| Formula | Symmetry | Method | Phonon-limited resistivity at 300 K along the most conductive direction (r2SCAN) [μΩ·cm] | ρ_max/ρ_min over crystal directions in r2SCAN | Phonon-limited resistivity at 77 K from the Ziman formula (r2SCAN) [μΩ·cm] | Temperature coefficient of the phonon-limited resistivity at 300 K in r2SCAN [% per K] | Drude transport lifetime τ_tr at T = 300 K [fs] | Unscreened plasma frequency ω_p from the r²SCAN functional [eV] |
|---|---|---|---|---|---|---|---|---|
| TbZrPt6 | Fm-3m | DFT-r2SCAN | 11.10 | 1.00 | 2.13 | 0.348 | 25.3 | 4.17 |